Simulation summary

Formula	Space group	Case	Functional	Remark	Result
aluminium nitride	-	defect pair of a Si dopant on an Al site and a Be dopant on an Al site	r²SCAN	-	transition level above valence band (+1/0) -0.03 eV
As1 Ca4 O1 P1	I4mm, no. 107	vacant As site	r²SCAN with HSE06 band edges	further charges may be stable	transition level above valence band (+3/+2) 0.18 eV; transition level below conduction band (+3/+2) 1.85 eV; transition level above valence band (+2/+1) 0.96 eV; transition level below conduction band (+2/+1) 1.07 eV; transition level above valence band (+1/0) 2.02 eV; transition level below conduction band (+1/0) 0.01 eV
Ga3AlO6	R-3	Si on Ga's site, site 6c at 0 0 0.07	r²SCAN with HSE06 band edges	-	transition level above valence band (+1/0) 5.25 eV; transition level below conduction band (+1/0) 0.02 eV
Ca2 O4 Ti1	Pnma, no. 62	Ca antisite on the Ti site	HSE	-	transition level above valence band (+1/-1) 1.68 eV; transition level below conduction band (+1/-1) 4.15 eV; transition level above valence band (-1/-2) 2.34 eV; transition level below conduction band (-1/-2) 3.49 eV